{"compound": "Rb₃HoY₂Se₆", "space_group": "No. 12", "method": "hybrid DFT (HSE06)", "remark": "4f levels left out", "computed E_g^dir [eV]": 3.27}
{"compound": "ordered MgSe₀.₅S₀.₅", "space_group": "No. 156", "method": "hybrid DFT (HSE06)", "computed E_g^dir [eV]": 3.86, "computed E_g^SOC [eV]": 3.73, "computed SOC-corrected minimum direct gap [eV]": 3.73}
{"compound": "ordered Ba₀.₅Ca₀.₅Te", "space_group": "No. 166", "method": "hybrid DFT (HSE06)", "computed E_g^dir [eV]": 2.94, "computed E_g^SOC [eV]": 1.88, "computed SOC-corrected minimum direct gap [eV]": 2.73}
{"compound": "Cu₂MgBr₄", "space_group": "No. 121", "method": "hybrid DFT (HSE06)", "computed E_g^dir [eV]": 3.18, "computed E_g^SOC [eV]": 3.17}
{"compound": "kingite (Al₃(PO₄)₂F₃·7H₂O)", "method": "hybrid DFT (HSE06)", "computed E_g^dir [eV]": 7.34, "computed E_g^SOC [eV]": 7.27}
{"compound": "Y₂CoRhO₆", "space_group": "No. 14", "method": "hybrid DFT (HSE06)", "computed E_g^dir [eV]": 2.62, "computed E_g^SOC [eV]": 2.56}
{"compound": "C15H13ClN2O2S", "space_group": "P-1", "method": "hybrid DFT (HSE06)", "computed E_g^dir [eV]": 3.23, "computed E_g^SOC [eV]": 3.06}
{"compound": "HgZnSeS", "space_group": "No. 160", "method": "HSE06+D3", "computed E_g^dir [eV]": 1.28, "computed E_g^SOC [eV]": 1.23, "D_calc [g/cc]": 6.66, "energy relative to competing phases [meV atom⁻¹]": 67}